DFT results

When amorphous 79.8HfO2-6.7Ta2O5-5.6Al2O3-7.9ZrO2 (mol%) is calculated with r²SCAN+rVV10 (remark: a learned potential made the glass), the vibrational entropy at 300 K is 2.36 k_B per atom and the zero-point energy is 70.2 meV/atom.

When amorphous 45.4HfO2-25.9TiO2-20.5SiO2-8.1Al2O3 (mol%) is calculated with r²SCAN+rVV10 (remark: a learned potential made the glass), the vibrational entropy at 300 K is 2.09 k_B per atom and the zero-point energy is 79.9 meV/atom.

When amorphous Si76Zr24 oxynitride with 25% N is calculated with r²SCAN+rVV10 (remark: a learned potential made the glass), the vibrational entropy at 300 K is 1.71 k_B per atom and the zero-point energy is 97.7 meV/atom.

We ran DFT (r2SCAN) on amorphous Co25Cu18.8Nb18.8Ti18.8Zr18.8 (remark: a learned potential made the glass) and found that its vibrational entropy at 300 K is 4.15 k_B per atom and its zero-point energy is 30.0 meV/atom.

We ran r²SCAN+rVV10 on a-Sb37Ge27Te36 (remark: a learned potential made the glass) and found that its vibrational entropy at 300 K is 5.57 k_B per atom and its zero-point energy is 20.4 meV/atom.

We ran DFT (r2SCAN) on Cu50Nb12.5Ni12.5Ti12.5Zr12.5 amorphous alloy (remark: a learned potential made the glass) and found that its vibrational entropy at 300 K is 4.10 k_B per atom and its zero-point energy is 30.7 meV/atom.

We ran DFT (r2SCAN) on amorphous Co81B10Mo9 (remark: a learned potential made the glass) and found that its vibrational entropy at 300 K is 3.39 k_B per atom and its zero-point energy is 41.3 meV/atom.

We ran r²SCAN+rVV10 on amorphous 38.9Al2O3-54.2HfO2-6.9TiO2 (mol%) (remark: a learned potential made the glass) and found that its vibrational entropy at 300 K is 1.96 k_B per atom and its zero-point energy is 80.1 meV/atom.

When amorphous 72HfO2-28TiO2 (mol%) is calculated with r²SCAN+rVV10 (remark: a learned potential made the glass), the vibrational entropy at 300 K is 2.32 k_B per atom and the zero-point energy is 70.1 meV/atom.

We ran DFT (r2SCAN) on amorphous Zr55Cu30Al10Ni5 (remark: a learned potential made the glass) and found that its vibrational entropy at 300 K is 4.34 k_B per atom and its zero-point energy is 28.6 meV/atom.

When a-Si59C30H11 (mass density 2.535 g cm⁻³) is calculated with r²SCAN+rVV10 (remark: a learned potential made the glass), the vibrational entropy at 300 K is 1.54 k_B per atom and the zero-point energy is 104 meV/atom.

When amorphous 71GeO2-29Ta2O5 (mol%) is calculated with r²SCAN+rVV10 (remark: a learned potential made the glass), the vibrational entropy at 300 K is 2.35 k_B per atom and the zero-point energy is 76.0 meV/atom.